Task: estimate the r2SCAN+U result for K₂NpI₂Cl₄ [No. 139].
Answer: volume of the conventional unit cell 650.3 Å³ and number of atoms in the cell 18

Q: What does r2SCANh give for chalcopyrite AgGaSe₂ [No. 122]?
A: The volume of the conventional unit cell is 396.2 Å³ and the number of formula units Z is 4.

Q: What does DFT-HSE06 give for Hf₂ZrN₂ [No. 166]?
A: The volume of the conventional unit cell (hexagonal axes, 15 atoms) is 210.2 Å³.

Task: estimate the DFT-PBEsol result for BaPbTi₂O₆ [No. 123].
Answer: volume of the conventional unit cell (Z = 1) 122.8 Å³

Task: estimate the DFT-r2SCAN result for SrNi2Sb2 [P-3m1].
Answer: volume of the conventional unit cell (5 atoms) 117.3 Å³

Q: What does SevenNet-0 (machine-learned potential) give for NaYSeS [No. 8]?
A: The volume of the conventional unit cell (Z = 6) is 590.3 Å³.

Q: What does MACE-MPA-0 (machine-learned potential) give for Y₃TaO₇ [No. 63]?
A: The volume of the conventional unit cell is 596.4 Å³, the number of atoms in the cell is 44 and the volume per atom is 13.55 Å³.

Task: estimate the DFT-PBEsol result for VMnO₃ [No. 155].
Answer: volume of the conventional unit cell (hexagonal axes, Z = 6) 300.5 Å³